| Formula | Symmetry | Method | Result |
|---|---|---|---|
| Sr2BaBN3 | P4/mmm | DFT (r2SCAN) | conventional cell volume (Z = 1) 133.8 Å³ |
| W5Re2C7 | Amm2 | DFT (PBEsol) | conventional cell volume (Z = 2) 283.9 Å³; volume per atom 10.14 Å³ |